At the PET-OMAD-S (machine-learned potential) level, BiTeS (C2/m, monoclinic) shows a volume of the conventional unit cell of 359.4 Å³ and a number of formula units Z of 4.